At the r2SCAN+rVV10 level, Cl6LiRb2Y (Fm-3m, #225) shows a unit cell volume of 1077 Å³ and a number of atoms in the cell of 40.
According to r2SCAN+U, H6K2MnO6 (R-3, #148) has a unit cell volume (hexagonal axes, Z = 3) of 432.9 Å³ and a volume per atom of 9.620 Å³.